Simulation summary

With PET-MAD-S 1.6 (machine-learned potential), we obtain for Sr₂ZrTiO₆ (I4/m) a unit cell volume of 257.7 Å³ and a number of atoms in the cell of 20.
With PET-MAD-S 1.6 (machine-learned potential), we obtain for Si₂GeC (P3m1) a unit cell volume of 60.49 Å³, a number of atoms in the cell of 4 and a volume per atom of 15.12 Å³.
With r2SCAN+rVV10, we obtain for Rb2Li6Ca3B24F8 (P4/mmm) a unit cell volume of 445.9 Å³, a number of atoms in the cell of 43 and a volume per atom of 10.37 Å³.
With PBE, we obtain for K₃MnAs₂ (Ibam) a unit cell volume of 780.2 Å³, a number of atoms in the cell of 24 and a volume per atom of 32.51 Å³.
With HSE06, we obtain for CdGa4P4S (R3m) a unit cell volume (hexagonal axes) of 638.1 Å³ and a number of formula units Z of 3.
Calculations on Cd₅Hg₂S₆Se (R3m) with Stillinger-Weber (force field) yield a unit cell volume (hexagonal axes) of 1063 Å³, a number of formula units Z of 3 and a volume per atom of 25.32 Å³.
Calculations on AlBAs₂ (P6̄m2) with PBE+D3(BJ) yield a unit cell volume of 83.55 Å³, a number of formula units Z of 1 and a volume per atom of 20.89 Å³.
With PBEsol, we obtain for AgCu₄NiIn₂ (Pm) a unit cell volume of 113.0 Å³ and a number of atoms in the cell of 8.
With r2SCAN, we obtain for Ni₂FeSe₄ (C2/m) a unit cell volume of 249.9 Å³ and a number of atoms in the cell of 14.
With r2SCAN, we obtain for LiBeP (P6₃/mmc) a unit cell volume (6 atoms) of 84.23 Å³ and a volume per atom of 14.04 Å³.
Calculations on W₂IrCo (I4/mmm) with vdW-DF-cx yield a unit cell volume (8 atoms) of 111.4 Å³ and a volume per atom of 13.92 Å³.
Calculations on FeMn₂CoNi₈ (P3̄1m) with PBEsol yield a unit cell volume (Z = 1) of 127.4 Å³ and a volume per atom of 10.62 Å³.
With PBE, we obtain for CsCl-type AlRu a unit cell volume of 27.11 Å³ and a number of formula units Z of 1.
Calculations on SiAs₂O₇ (P6₃/m) with r2SCAN yield a unit cell volume (20 atoms) of 257.6 Å³ and a volume per atom of 12.88 Å³.
With r2SCAN+rVV10, we obtain for Rb₂Ag₂MgBr₆ (C2/m) a unit cell volume (Z = 2) of 684.0 Å³.
Calculations on Hf₃NbO₈ (Cmmm) with SevenNet-0 (machine-learned potential) yield a unit cell volume of 260.7 Å³, a number of atoms in the cell of 24 and a volume per atom of 10.86 Å³.
With PBE, we obtain for V₄GaS₈ (F4̄3m) a unit cell volume (Z = 4) of 920.4 Å³.
Calculations on Mg5Tl2In12Si5Sb4P20 (I-42m) with r2SCAN yield a unit cell volume of 2446 Å³, a number of atoms in the cell of 96 and a volume per atom of 25.48 Å³.
With PBEsol, we obtain for CdZn₇O₈ (P3m1) a unit cell volume of 197.5 Å³, a number of formula units Z of 1 and a volume per atom of 12.34 Å³.
Calculations on calcium hafnate (R3c) with r2SCAN yield a unit cell volume (hexagonal axes) of 390.2 Å³ and a number of atoms in the cell of 30.
With r2SCAN, we obtain for MoFe9Sb3 (Ama2) a unit cell volume (52 atoms) of 852.3 Å³.
Calculations on palladium phosphide sulfide (Pca2₁) with r2SCAN yield a unit cell volume (Z = 4) of 200.9 Å³.
Calculations on YNi2Ga2 (P4/nmm) with r2SCAN yield a unit cell volume (Z = 2) of 160.0 Å³.
With BEEF-vdW, we obtain for Ni₃Tl₂SeS (R3m) a unit cell volume (hexagonal axes, Z = 3) of 402.3 Å³.